First-principles data

According to r2SCAN, PbZrO3 (space group Cm) has a bulk modulus B of 117 GPa. In the lab, PbZrO3 (Pbam) shows a bulk modulus of 102 GPa.

At the r2SCAN level, Mg6Ge2Si (space group Immm) shows a frequency of the highest phonon mode of 344 cm^-1, a frequency of the highest longitudinal optical (LO) mode at the Γ point of 332 cm^-1, a ⟨ω_ph⟩ of 208 cm^-1, a Debye temperature from the mean lattice vibrational frequency of 399 K, a largest gap in the phonon spectrum of 0 cm^-1 and a ZPVE of 38.6 meV per atom.

According to r2SCAN, Ag2ZnIn2 (space group C2/c) has a per-atom electron population of the occupied In(5p) states of 2.4 and a mean energy of the filled indium 5p states measured from the Fermi level of -3.52 eV.

At the r2SCAN+U level, MgFeTi4O10 (space group Amm2) shows a total magnetic moment per atom of 0.00 Bohr magnetons per atom.

At the PET-OMAD-S (machine-learned potential) level, Cu4Zn2Si2SeS7 (space group Pm) shows a speed of sound (shear waves, polycrystal) of 2.847 km s⁻¹ and a Debye temperature Θ_D from the average sound velocity of 362.7 K.

At the r2SCAN level, Ni2Rh2IrPt2 (space group C2/m) shows a bulk modulus B_0 of 246 GPa.

At the r2SCAN level, EuZn (space group Pm-3m) shows a bulk modulus B_0 of 37 GPa.

At the HSE06 level, PtGaTaO6 (space group P4_2nm) shows a calculated band gap of 2.78 eV.

According to PBEsol, Zr3CrSi4C8 (space group P1) has a ΔH_f of 0.02 eV atom⁻¹.

According to r2SCAN+D3(BJ)-ATM, Lu2Sn2O7 (space group C2/m) has a hole effective mass (harmonic mean over directions) of 2.032 mₑ.

According to r2SCAN+U+rVV10 shifted to the HSE06 gap, InCrSnF6 (space group P3m1) has an ordinary refractive index at 589 nm of 1.95 and an index of refraction along c at a wavelength of 589 nm of 1.91.

According to PBEsol, RhPt2Sn (space group P4/mmm) (-2.4% uniaxial strain along [110]) has a frequency of the lowest Γ-point optical mode (negative values denote imaginary frequencies) of 100.5 cm^-1.